Calculated properties

Task: estimate the PBE+U result for SrFe2B2O6 (space group I4/mcm, No. 140).
Answer: volume of the unit cell 592.7 Å³, number of formula units Z 4 and volume per atom 13.47 Å³

Task: estimate the DFT-PBEsol result for scandium mononitride (ScN) (space group P63/mmc, No. 194).
Answer: unit-cell volume (Z = 2) 46.23 Å³

Q: What does DFT-r2SCAN give for Ti6PdSb (space group Pm-3, No. 200)?
A: The volume of the conventional unit cell is 134.2 Å³ and the number of formula units Z is 1.

Task: estimate the MACE-MPA-0 (machine-learned potential) result for WV2CrN4 (space group Cmmm).
Answer: volume of the conventional unit cell (16 atoms) 142.2 Å³ and volume per atom 8.886 Å³

Q: What does DFT-PBE give for HfZrC2 (space group P4/mmm, No. 123)?
A: The unit cell volume is 51.26 Å³ and the number of formula units Z is 1.

Task: estimate the DFT-r2SCAN result for Pd6Al2Ge (space group P42/mnm, No. 136).
Answer: unit cell volume 261.5 Å³ and number of formula units Z 2

Q: What does DFT-PBEsol give for Mg4Rh8Al3Si (space group Pm-3m, No. 221)?
A: The conventional cell volume (Z = 1) is 216.3 Å³.

Q: What does DFT-r2SCAN give for MnCuAu (space group I4mm, No. 107)?
A: The cell volume V is 87.90 Å³, the number of atoms in the cell is 6 and the volume per atom is 14.65 Å³.

Task: estimate the WC result for Hf2OBr5 (space group I4/mmm, No. 139).
Answer: cell volume (16 atoms) 493.2 Å³

Q: What does PET-MAD-S 1.6 (machine-learned potential) give for In2AsSb (space group P-4m2, No. 115)?
A: The cell volume V is 101.1 Å³ and the number of formula units Z is 1.

Task: estimate the SevenNet-l3i5 (machine-learned potential) result for BiRuO3 (space group R3c, No. 161).
Answer: unit cell volume (hexagonal axes) 384.2 Å³, number of atoms in the cell 30 and volume per atom 12.81 Å³

Q: What does r2SCAN+rVV10 give for UO2(OH)2·H2O (space group Pnc2)?
A: The unit-cell volume (Z = 2) is 225.6 Å³.

Q: What does HSEsol give for Ba23HgSb8(BO3)8 (space group P3m1)?
A: The unit cell volume is 1535 Å³ and the number of formula units Z is 1.

Q: What does MACE-MPA-0+D3(BJ) (machine-learned potential) give for VS2IBr (space group P-1, No. 2) (remark: doubtful: it relaxed to a cell whose proportions differ from the given one's by over 8%)?
A: The volume of the unit cell is 239.4 Å³, the number of atoms in the cell is 10 and the volume per atom is 23.94 Å³.

Task: estimate the r2SCAN+D4 result for CdZn4S4Se (space group I-4m2).
Answer: unit cell volume 420.5 Å³, number of formula units Z 2 and volume per atom 21.02 Å³

Task: estimate the AM05 result for LaNi2Ga (space group R-3m, No. 166).
Answer: volume of the unit cell (hexagonal axes, Z = 3) 212.0 Å³

Task: estimate the r2SCAN+U result for Co3Fe7SbO16 (space group P63mc, No. 186).
Answer: cell volume V (Z = 2) 592.9 Å³

Task: estimate the DFT-r2SCAN result for W3Ge (space group Cmcm, No. 63).
Answer: conventional cell volume (Z = 4) 266.2 Å³

Task: estimate the r2SCAN+rVV10 result for Cr3Fe2Ir4 (space group Immm, No. 71) (remark: not the ground state; doubtful).
Answer: unit cell volume 238.3 Å³, number of atoms in the cell 18 and volume per atom 13.24 Å³

Task: estimate the DFT-r2SCAN result for Ni2Pd5Sb (space group I4/mmm, No. 139).
Answer: cell volume 233.1 Å³ and number of formula units Z 2

Q: What does DFT-r2SCAN give for MnFeCoRh (space group F-43m, No. 216)?
A: The unit cell volume (Z = 4) is 204.0 Å³ and the volume per atom is 12.75 Å³.

Q: What does DFT-r2SCAN give for PtTe5 (space group P2/m, No. 10)?
A: The volume of the unit cell (6 atoms) is 180.7 Å³ and the volume per atom is 30.12 Å³.

Task: estimate the rigid-ion Morse (force field) result for MgZnO2 (space group Cm).
Answer: cell volume V (16 atoms) 189.5 Å³

Q: What does DFT-r2SCAN give for BaSc2FeO6 (space group R-3)?
A: The unit cell volume (hexagonal axes) is 397.6 Å³, the number of atoms in the cell is 30 and the volume per atom is 13.25 Å³.